Compound  Method  Work of separation [J/m2]  Minimum distance across the interface d_min [angstrom]  Interfacial contact potential [eV]
Im-3m Li(110) on P63/mmc RhTe(10-11), fit 3  r2SCAN+rVV10  1.66  2.50  -1.20